formula	symmetry	functional	largest ωLO among the polar modes [cm^-1]
B4O8Th	C2/c, No. 15	r²SCAN	1273
Zr3N4	Pnma	r²SCAN	760